Computed values

According to DFT-r2SCAN, monoclinic intermetallic Ba6SrMg2 in C2/m has an energy above hull of 39 meV/atom, a cohesive energy of 1.95 eV/atom, a states at Fermi level of 0.78 per eV per atom, an unenhanced Sommerfeld coefficient of 16.47 mJ/(mol K²) and a density of 3.28 g/cm³.
According to DFT-r2SCAN, monoclinic Ce2Co2Ge2C in C2/m has an energy above hull of 0.0 meV/atom, a cohesive energy of 5.24 eV/atom, a states at Fermi level of 0.74 per eV per atom, an unenhanced Sommerfeld coefficient of 12.11 mJ/(mol K²) and a density of 7.62 g/cm³.
According to DFT-r2SCAN, La21Co8Sn7C12 in Fm-3m has an energy above hull of 0.0 meV/atom, a cohesive energy of 5.40 eV/atom, a states at Fermi level of 0.51 per eV per atom, an unenhanced Sommerfeld coefficient of 57.6 mJ/(mol K²), a density of 6.50 g/cm³ and a formation energy with spin-orbit coupling of -0.518 eV/atom.
According to DFT-r2SCAN, tetragonal Mg2Ru5GeB2 in P4/mbm has an energy above hull of 56 meV/atom, a cohesive energy of 5.38 eV/atom, a states at Fermi level of 0.68 per eV per atom, an unenhanced Sommerfeld coefficient of 15.9 mJ/(mol K²) and a density of 8.47 g/cm³.
According to DFT-r2SCAN, orthorhombic intermetallic BaCoIn4 in Pmma has an energy above hull of 163 meV/atom, a cohesive energy of 2.99 eV/atom, a states at Fermi level of 0.39 per eV per atom, an unenhanced Sommerfeld coefficient of 5.58 mJ/(mol K²) and a density of 7.18 g/cm³.
At the DFT-r2SCAN level, rhombohedral intermetallic Y4Cu2AgAl in R-3m shows an energy above hull of 42 meV/atom, a cohesive energy of 4.12 eV/atom, a states at Fermi level of 0.65 per eV per atom, an unenhanced Sommerfeld coefficient of 12.16 mJ/(mol K²) and a density of 5.72 g/cm³.
At the DFT-r2SCAN level, tetragonal Cs4RbAg3F12 (cesium rubidium silver fluoride) in I4/mmm shows an energy above hull of 13 meV/atom, a cohesive energy of 3.33 eV/atom, a states at Fermi level of 0.06 per eV per atom, an unenhanced Sommerfeld coefficient of 2.6 mJ/(mol K²) and a density of 5.09 g/cm³.
According to DFT-r2SCAN, Ni2Zn13 in P-1 has an energy above hull of 64 meV/atom, a cohesive energy of 1.98 eV/atom, a states at Fermi level of 0.26 per eV per atom, an unenhanced Sommerfeld coefficient of 9.2 mJ/(mol K²) and a density of 7.80 g/cm³.
According to DFT-r2SCAN, orthorhombic intermetallic NbMo in Imma has an energy above hull of 9 meV/atom, a cohesive energy of 6.15 eV/atom, a states at Fermi level of 0.55 per eV per atom, an unenhanced Sommerfeld coefficient of 2.58 mJ/(mol K²) and a density of 9.38 g/cm³. As measured, Nb0.5Mo0.5 (alloy, bcc, Im-3m) has a Sommerfeld coefficient of 2.01 mJ/(mol K²).
At the DFT-r2SCAN level, orthorhombic intermetallic Mn3Ru in Immm shows an energy above hull of 6 meV/atom, a cohesive energy of 4.14 eV/atom, a states at Fermi level of 0.49 per eV per atom, an unenhanced Sommerfeld coefficient of 4.64 mJ/(mol K²) and a density of 8.00 g/cm³.
According to DFT-r2SCAN, orthorhombic Ba2PaO4 (barium protactinium oxide) in Pbam has an energy above hull of 0.0 meV/atom, a cohesive energy of 6.45 eV/atom, a states at Fermi level of 0.06 per eV per atom, an unenhanced Sommerfeld coefficient of 0.98 mJ/(mol K²), a density of 7.25 g/cm³ and a formation energy with spin-orbit coupling of -3.347 eV/atom.
At the DFT-r2SCAN level, orthorhombic intermetallic La8In3Sn in Pmmn shows an energy above hull of 2 meV/atom, a cohesive energy of 4.05 eV/atom, a states at Fermi level of 0.74 per eV per atom, an unenhanced Sommerfeld coefficient of 20.9 mJ/(mol K²), a density of 6.59 g/cm³ and a formation energy with spin-orbit coupling of -0.561 eV/atom.